sodium scandium molybdenum oxide (Na₉ScMo₆O₂₄) (R3̄) was studied in HSE06, where its calculated minimum vertical gap between the valence and conduction bands equals 5.74 eV.

Within r²SCAN, HfPdPtZn intermetallic (I4̄m2) is found to have a volume of 16 Å³/atom.

Within r²SCAN with HSE06 band edges, a nickel-for-tantalum substitution in tantalum nitride (Ta₃N₅) (Cmcm) (at (0, 0.13, 0.56), Wyckoff 8f, μ_i from equilibrium with the crystal's decomposition phases) (remark: further charges may be stable) is found to have a formation energy (charge 0, Fermi level at VBM) of 6.31 eV, a formation energy (charge -1, Fermi level at VBM) of 6.32 eV, a formation energy (charge -2, Fermi level at VBM) of 7.45 eV, a formation energy (charge -3, Fermi level at VBM) of 8.83 eV and a formation energy (charge -4, Fermi level at VBM) of 11.69 eV.

BaAgAuSe2 (Cmme) was studied in r²SCAN+rVV10, where its band-gap shift per unit pressure equals -88.9 meV/GPa, its calculated dE_g/d ln V equals 4.73 eV, its calculated dE_g^dir/d ln V equals 4.14 eV and its incompressibility K equals 53.2 GPa.